Calculated properties

[PBE] tetragonal BaSrZrSnO6 (P4/mmm): cell volume = 293.2 Å³, number of formula units Z = 2